r2SCAN+rVV10 predicts that Ga8Bi7Sb in F-43m has a volume of the conventional unit cell (Z = 4) of 1992 Å³ and a volume per atom of 31.12 Å³.

r2SCAN gives In$_2$Al$_4$P$_3$As$_3$ in #156 a volume of the conventional unit cell (12 atoms) of 280.8 Å³.

PBEsol gives YInAlN$_3$ in #107 a volume of the conventional unit cell of 144.5 Å³, a number of atoms in the cell of 12 and a volume per atom of 12.05 Å³.

HSE06 gives WNbGeSi$_3$ in #123 a volume of the conventional unit cell (12 atoms) of 171.3 Å³ and a volume per atom of 14.28 Å³.

r2SCAN predicts that Zr$_2$RuGa$_3$ in #194 has a volume of the conventional unit cell (Z = 2) of 200.2 Å³.

r2SCAN predicts that CdCN$_2$ in #166 has a volume of the conventional unit cell (hexagonal axes) of 105.0 Å³ and a number of atoms in the cell of 12.

PBEsol gives rock salt NbC in #225 a volume of the conventional unit cell (8 atoms) of 88.00 Å³ and a volume per atom of 11.00 Å³.

PET-OMat-S (machine-learned potential) gives Sr2MgBiP (strontium magnesium bismuth phosphide) in Cmc2_1 a volume of the conventional unit cell of 630.1 Å³ and a number of atoms in the cell of 20.

PBE predicts that LuCdGe in P63mc (remark: doubtful) has a volume of the conventional unit cell of 129.2 Å³ and a number of atoms in the cell of 6.

PBEsol gives quartz (SiO$_2$) in #154 a volume of the conventional unit cell (Z = 3) of 116.1 Å³ and a volume per atom of 12.90 Å³.

r2SCAN+rVV10 gives Pd$_6$Ge$_2$Bi in #189 a volume of the conventional unit cell of 288.4 Å³ and a number of formula units Z of 2.

AM05 predicts that 2H-CuScO$_2$ has a volume of the conventional unit cell of 101.2 Å³, a number of formula units Z of 2 and a volume per atom of 12.65 Å³.

PBEsol gives Hf$_5$GeN$_8$ in #166 a volume of the conventional unit cell (hexagonal axes, Z = 3) of 530.1 Å³.

LDA predicts that Cd2Mg4S5Se in R3m has a volume of the conventional unit cell (hexagonal axes) of 850.8 Å³ and a number of atoms in the cell of 36.

optPBE-vdW predicts that Be$_3$ZnTe$_3$S in #160 has a volume of the conventional unit cell (hexagonal axes, Z = 3) of 536.7 Å³ and a volume per atom of 22.36 Å³.

r2SCAN gives MgCu$_4$As$_2$ in #166 a volume of the conventional unit cell (hexagonal axes) of 310.4 Å³ and a number of atoms in the cell of 21.

SCAN+rVV10 predicts that ScSbSeTe$_2$ in #160 has a volume of the conventional unit cell (hexagonal axes) of 870.3 Å³ and a number of atoms in the cell of 30.

BEEF-vdW predicts that Lu3S2 in R-3m has a volume of the conventional unit cell (hexagonal axes) of 338.0 Å³ and a number of atoms in the cell of 15.

LDA predicts that Ga$_2$Al$_2$Se$_3$S in #156 has a volume of the conventional unit cell of 367.0 Å³, a number of formula units Z of 2 and a volume per atom of 22.93 Å³.

PBE0 gives Ba$_2$Ga$_6$O$_{11}$ in #58 a volume of the conventional unit cell (Z = 4) of 1034 Å³.

PBEsol predicts that ZrPd4Au4 in I4/mmm has a volume of the conventional unit cell (Z = 2) of 290.3 Å³.

optB88-vdW gives In$_3$PAsSb in #20 a volume of the conventional unit cell of 744.0 Å³ and a number of atoms in the cell of 24.

MACE-MPA-0 (machine-learned potential) gives CuCo2Ge2 in Pmma a volume of the conventional unit cell of 128.7 Å³ and a number of atoms in the cell of 10.

PBE gives ordered Mg$_{0.5}$Cd$_{0.5}$O in #123 a volume of the conventional unit cell (4 atoms) of 47.71 Å³.